With AM05, we obtain for Ag3O2 [R-3m, No. 166] a conventional cell volume (hexagonal axes, 15 atoms) of 238.0 Å³.
With HSE06, we obtain for AgCuIn2S4 [I-42m] a unit cell volume of 368.5 Å³ and a number of formula units Z of 2.